DFT results

YAg3Te3 (space group R3m) was studied in r²SCAN+rVV10, where its total spin moment per formula unit equals 0.00 μB. Within DFT (r2SCAN), SrCoAs2 (space group P4/nmm) is found to have a total spin moment per formula unit of 0.00 μB.